Q: What does r2SCAN+rVV10 with HSE06 band edges give for a tetragonal Pa(110) contact to hexagonal LiO(0001) (remark: this method failed a lab check: a barrier's change between two metals on one substrate)?
A: The electron barrier is 3.55 eV and the hole barrier is 0.81 eV.

Task: estimate the r²SCAN result for Ho(SeO3)F (space group P2_1/c).
Answer: electron density of states mass 3.0 m_e, effective density of conduction states at 300 K 1.3e+20 per cm³, distance to the next conduction band 0.00 eV, hole mass 3.4 m_e, hole density of states mass 8.4 m_e and effective density of valence states at 300 K 6.1e+20 per cm³

Q: What does r²SCAN give for K2Sn(NH2)6 (space group R-3)?
A: The hole mass (in the ab plane) is 8.8 m_e and the hole mass (along c) is 6.2 m_e.

Task: estimate the r²SCAN result for MgHf5Co6 (space group Immm).
Answer: mean Bader basin volume (Mg) 5.5 Å³, mean Bader basin volume (Hf) 14.0 Å³ and mean Bader basin volume (Co) 18.4 Å³